First-principles data

Calculations on ordered Si₀.₅Ge₀.₅ (Cm, #8) with PET-OMAD-S (machine-learned potential) yield a unit cell volume (24 atoms) of 509.1 Å³ and a volume per atom of 21.21 Å³. Calculations on Ag3NbTe3S (R3m) with PET-OMAD-S (machine-learned potential) yield a cell volume V (hexagonal axes) of 716.5 Å³, a number of formula units Z of 3 and a volume per atom of 29.85 Å³. With r2SCAN+rVV10, we obtain for GeBN₂Cl (P1, #1) a unit cell volume of 1291 Å³ and a number of atoms in the cell of 75. Calculations on La₅Ru₂Au₂ (Cmce, #64) with r2SCAN yield a cell volume V of 964.1 Å³ and a number of atoms in the cell of 36. Calculations on CuPSe (Pnma, #62) with r2SCAN yield a unit cell volume (12 atoms) of 231.9 Å³. With r2SCAN+rVV10, we obtain for Ca2Lu2S5 (Amm2) a volume of the conventional unit cell (36 atoms) of 820.8 Å³. Calculations on Ga₃PAs₂ (Imm2, #44) with r2SCAN+D3(BJ) yield a unit cell volume of 261.4 Å³ and a number of atoms in the cell of 12. Calculations on A15 Zr₃Au with r2SCAN+SOC yield a unit cell volume of 166.6 Å³, a number of atoms in the cell of 8 and a volume per atom of 20.83 Å³.